Simulation summary

crystal & symmetry & method & E_f [eV/atom] \\
\hline
tetragonal CdAl2Te4 & P4/nbm, No. 125 & MACE-MPA-0 (machine-learned potential) & -0.32 \\
Cu2Cr3TaS8 & Pm & DFT (r2SCAN) & -0.89 \\